Calculations on Ba2AuSb in Fm-3m with PET-OMat-S (machine-learned potential) yield a volume of the unit cell of 579.6 Å³ and a number of atoms in the cell of 16.